Calculated properties

HSE06 gives BaAuZnGe2 [I4mm] a softest optical mode frequency at q = 0 (negative if unstable) of 46.39 1/cm.
PET-OMAD-S+D3(BJ) (machine-learned potential) predicts that MgCaTe2 [P4/mmm] has a softest optical mode frequency at q = 0 (negative if unstable) of 37.87 1/cm.
HSE06+D3 gives alpha-KrF2 (at 2 GPa) a softest optical mode frequency at q = 0 (negative if unstable) of 155.9 1/cm.
SevenNet-l3i5 (machine-learned potential) predicts that CaIr2SiGe [I4mm] has a softest optical mode frequency at q = 0 (negative if unstable) of 112.9 1/cm.